orthorhombic SrMgPdGa2 (No. 44) by DFT (r2SCAN) → Pd 4d electron count per atom (filled states) 9.5, E_F-referenced center of mass of the occupied Pd 4d partial DOS -3.18 eV, Ga 4s electron count per atom (filled states) 1.3, E_F-referenced center of mass of the occupied Ga 4s partial DOS -6.17 eV, Ga 4p electron count per atom (filled states) 2.7, E_F-referenced center of mass of the occupied Ga 4p partial DOS -2.30 eV